Simulation summary

r²SCAN+rVV10 predicts that tetragonal CaSnSb₂ (I4/mcm) has a V/N of 28.9 Å^3/atom.